[DFT-PBEsol] ZnLi2SiS2Te2 (C2, no. 5): unit cell volume = 365.2 Å³, number of atoms in the cell = 16
[DFT-PBE] V2O3 (R-3m, no. 166): unit cell volume (hexagonal axes, Z = 3) = 285.8 Å³
[DFT (r2SCAN)] SrReO2F2 (Pc): unit cell volume = 165.4 Å³, number of formula units Z = 2
[DFT (r2SCAN)] Ti8Sc2CuN8 (C2, no. 5): volume of the conventional unit cell = 415.7 Å³, number of atoms in the cell = 38
[PET-OMAD-S (machine-learned potential)] ordered In0.625Al0.375As0.5Sb0.5 (R3m, no. 160): volume of the conventional unit cell (hexagonal axes, 48 atoms) = 1404 Å³
[DFT-PBEsol] PtAg2Cu4 (I4/mmm): unit-cell volume = 207.6 Å³, number of atoms in the cell = 14
[DFT-PBEsol] Cu3AsSe4 (Amm2): unit-cell volume = 339.7 Å³, number of formula units Z = 2, volume per atom = 21.23 Å³
[r2SCAN+D3(BJ)] ordered Mg0.25Zn0.75O (Amm2, no. 38): cell volume V = 187.6 Å³, number of atoms in the cell = 16
[DFT-PBEsol] TaAlSr2Te6 (C2/m, no. 12): unit cell volume (20 atoms) = 618.0 Å³, volume per atom = 30.90 Å³
[MACE-MPA-0 (machine-learned potential)] Cu2CdZnO4 (Pm): unit cell volume = 104.4 Å³, number of formula units Z = 1
[DFT (r2SCAN)] ordered Sn0.5Ge0.5O2 (P-421m, no. 113): unit cell volume = 127.9 Å³, number of atoms in the cell = 12
[DFT-PBEsol] Mo2TiC2 (Pnma, no. 62): unit cell volume (Z = 4) = 226.8 Å³